{"compound": "V2FeO6", "space_group": "P1, triclinic", "method": "r²SCAN+U", "calculated smallest valence-to-conduction band separation at the same k-point [eV]": 0.87}
{"compound": "Ca6NiAg2", "space_group": "P21/c", "method": "DFT (r2SCAN)", "mean Bader charge on calcium atoms [e]": 1.15, "mean Bader charge on nickel atoms [e]": -2.25, "mean Bader charge on silver atoms [e]": -2.33}
{"compound": "Cr4Se3S3", "space_group": "R3, rhombohedral", "system": "at 300 K", "method": "DFT (r2SCAN)", "size of cubic forces relative to harmonic forces in per cent for classical thermal motion": 17, "% of heat-carrying phonon scattering from 4ph processes": 3, "100 × κC/(κP + κC)": 1}
{"compound": "ZnIrNb", "space_group": "P-62m, hexagonal", "method": "DFT-PBEsol", "remark": "without LO-TO splitting", "highest Γ-point phonon frequency [cm-1]": 253}
{"compound": "ZrAgTlSe3", "space_group": "P21/m, monoclinic", "method": "r²SCAN+rVV10", "enthalpy of formation [eV/atom]": -0.96}
{"compound": "IrRhCr2", "space_group": "Pmm2, orthorhombic", "method": "DFT (r2SCAN)", "elastic modulus c11 [GPa]": 388, "elastic modulus c12 [GPa]": 86.3, "elastic modulus c13 [GPa]": 128, "elastic modulus c22 [GPa]": 406, "elastic modulus c23 [GPa]": 112, "elastic modulus c33 [GPa]": 388}
{"compound": "NbKS2", "space_group": "P63/mmc, hexagonal", "system": "F dopant on a S site (F_S)", "method": "r²SCAN with HSE06 band edges", "zero-phonon line (ZPL) for electron capture at q = +1 [eV]": 0.86, "lattice relaxation energy for electron capture by the +1 charge state [eV]": 0.46, "avg. phonon energy (e⁻ capture at q = +1) [meV]": 18, "Huang–Rhys factor (lower bound) for electron capture in the +1 charge state": 25.8, "classical CC-diagram barrier to nonradiative electron trapping by a defect of charge +1 [eV]": 0.08, "luminescence band maximum for radiative capture of an electron by the defect with charge +1 [eV]": 0.40}
{"compound": "Mo3Al4B2", "space_group": "C2/m", "method": "DFT (r2SCAN)", "remark": "the magnetic order is undecided", "magnetic moment per atom [μB per atom]": 0.03}
{"compound": "NaSb", "space_group": "P21/c, monoclinic", "expt.": "band gap = 0.82 eV", "method": "HSEsol", "calculated energy gap [eV]": 0.91}
{"compound": "CdIn2SiO6", "space_group": "R-3", "method": "EV93", "average electron effective mass [m_e]": 0.23}
{"compound": "NbON", "space_group": "P21/m", "method": "DFT (r2SCAN)", "mh* along b [m_e]": 1.1, "hole effective mass at 10° from the c axis [m_e]": 1.3, "hole mass 10° off the bc-plane normal [m_e]": 1.6}
{"compound": "ZnLiCl3", "space_group": "Cmc21, orthorhombic", "method": "RS-DDH", "calculated energy gap [eV]": 7.16}